Task: estimate the DFT (r2SCAN) result for Y2Pt2Ag (P4/mbm).
Answer: shear elastic modulus 35.3 GPa, E-modulus 95.3 GPa, ν 0.35, crystal density 10.4 g/cc, bulk modulus −V(∂P/∂V) 106 GPa and universal anisotropy index A^U 0.37

Task: estimate the DFT (r2SCAN) result for Ni5Si (P-62m).
Answer: shear elastic modulus 78.5 GPa, E-modulus 212 GPa, ν 0.35, crystal density 8.55 g/cc, bulk modulus −V(∂P/∂V) 233 GPa and universal anisotropy index A^U 0.49

Task: estimate the DFT (r2SCAN) result for AlGa2Mg6 (C2/m).
Answer: shear elastic modulus 23.9 GPa, E-modulus 61.7 GPa, ν 0.29, crystal density 2.91 g/cc, bulk modulus −V(∂P/∂V) 49.0 GPa and universal anisotropy index A^U 0.12

Q: What does DFT (r2SCAN) give for Cs9ScB4O12 (C2)?
A: The shear elastic modulus is 7 GPa and the E-modulus is 19 GPa.

Task: estimate the DFT (r2SCAN) result for Y4N2Te3 (C2/m).
Answer: shear elastic modulus 18 GPa and E-modulus 49 GPa

Task: estimate the DFT (r2SCAN) result for IrRh2Y3 (P-3m1).
Answer: shear elastic modulus 37.1 GPa, E-modulus 101 GPa, ν 0.36, crystal density 9.24 g/cc, bulk modulus −V(∂P/∂V) 124 GPa and universal anisotropy index A^U 0.21

Task: estimate the DFT (r2SCAN) result for InCuPdRh (F-43m).
Answer: shear elastic modulus 58.8 GPa, E-modulus 158 GPa, ν 0.35, crystal density 10.8 g/cc, bulk modulus −V(∂P/∂V) 172 GPa and universal anisotropy index A^U 1.6

Q: What does DFT (r2SCAN) give for Nb3C2 (R-3c)?
A: The shear elastic modulus is 132 GPa, the E-modulus is 339 GPa, the ν is 0.29, the crystal density is 7.73 g/cc, the bulk modulus −V(∂P/∂V) is 267 GPa and the universal anisotropy index A^U is 0.00.

Q: What does DFT (r2SCAN) give for PdK2S2 (Immm)?
A: The shear elastic modulus is 20.0 GPa, the E-modulus is 51.1 GPa, the ν is 0.28, the crystal density is 3.42 g/cc, the bulk modulus −V(∂P/∂V) is 36.4 GPa and the universal anisotropy index A^U is 1.2.

Q: What does DFT-PBEsol give for Cd2ScLaLi2Sb4 (P-3m1)?
A: The shear elastic modulus is 28 GPa and the E-modulus is 71 GPa.

Q: What does DFT (r2SCAN) give for Er3Ru4Si12 (Cmce)?
A: The shear elastic modulus is 104 GPa, the E-modulus is 256 GPa, the ν is 0.23, the crystal density is 6.89 g/cc, the bulk modulus −V(∂P/∂V) is 159 GPa and the universal anisotropy index A^U is 0.05.

Q: What does r2SCAN+rVV10 give for CdHg4Te5 (P3m1)?
A: The shear elastic modulus is 12.7 GPa, the E-modulus is 34.7 GPa, the ν is 0.36, the crystal density is 7.42 g/cc, the bulk modulus −V(∂P/∂V) is 42.6 GPa and the universal anisotropy index A^U is 0.39.
In the lab, Hg0.8Cd0.2Te (alloy, F-43m) shows a Young's modulus of 48.1 GPa (single crystal, (111) face, Bridgman-grown).

Q: What does DFT (r2SCAN) give for Bi2AlAu3 (Pm)?
A: The shear elastic modulus is 21.3 GPa, the E-modulus is 58.5 GPa, the ν is 0.37, the crystal density is 13 g/cc, the bulk modulus −V(∂P/∂V) is 76.0 GPa and the universal anisotropy index A^U is 1.5.

Task: estimate the DFT (r2SCAN) result for In2CuF8 (C2/m).
Answer: shear elastic modulus 29.8 GPa, E-modulus 78.8 GPa, ν 0.32, crystal density 5.33 g/cc, bulk modulus −V(∂P/∂V) 59.0 GPa and universal anisotropy index A^U 8.0

Q: What does DFT (r2SCAN) give for V2TaHfGe2 (P4mm)?
A: The shear elastic modulus is 71.3 GPa, the E-modulus is 187 GPa, the ν is 0.31, the crystal density is 10.6 g/cc, the bulk modulus −V(∂P/∂V) is 169 GPa and the universal anisotropy index A^U is 5.5.

Q: What does r2SCAN+rVV10 give for SnMgTe2 (R-3m)?
A: The shear elastic modulus is 26.5 GPa, the E-modulus is 67.4 GPa, the ν is 0.27, the crystal density is 5.67 g/cc, the bulk modulus −V(∂P/∂V) is 48.7 GPa and the universal anisotropy index A^U is 0.58.

Task: estimate the DFT (r2SCAN) result for V3MnPd12 (P4/mmm).
Answer: shear elastic modulus 73.7 GPa, E-modulus 194 GPa, ν 0.32, crystal density 10.5 g/cc, bulk modulus −V(∂P/∂V) 176 GPa and universal anisotropy index A^U 0.90

Q: What does r2SCAN+U give for Mo2VO5 (Cc)?
A: The shear elastic modulus is 71 GPa and the E-modulus is 190 GPa.

Q: What does DFT (r2SCAN) give for AlPd6Sb2 (P-62m)?
A: The shear elastic modulus is 38.8 GPa, the E-modulus is 107 GPa, the ν is 0.38, the crystal density is 10.2 g/cc, the bulk modulus −V(∂P/∂V) is 138 GPa and the universal anisotropy index A^U is 2.3.

Q: What does DFT (r2SCAN) give for Sr2Co2Ge2N (C2/m)?
A: The shear elastic modulus is 39 GPa and the E-modulus is 96 GPa.

Task: estimate the DFT-PBEsol result for Sc5Ge2Te2 (Cmce).
Answer: shear elastic modulus 48 GPa and E-modulus 121 GPa

Task: estimate the DFT (r2SCAN) result for palladium monoselenide (PdSe) (P4_2/mbc).
Answer: shear elastic modulus 24.6 GPa, E-modulus 68.4 GPa, ν 0.39, crystal density 7.66 g/cc, bulk modulus −V(∂P/∂V) 104 GPa and universal anisotropy index A^U 1.5
In experiments on PdSe (P42/m), the density is 7.8 g/cm³.

Q: What does DFT (r2SCAN) give for B11 CuTi?
A: The shear elastic modulus is 67 GPa and the E-modulus is 174 GPa.
Experimentally, CuTi (amorphous) has a Young's modulus of 98.1 GPa.

Task: estimate the DFT (r2SCAN) result for Ba3In2MoO9 (Immm).
Answer: shear elastic modulus 75.7 GPa, E-modulus 192 GPa, ν 0.27, crystal density 6.76 g/cc, bulk modulus −V(∂P/∂V) 140 GPa and universal anisotropy index A^U 0.00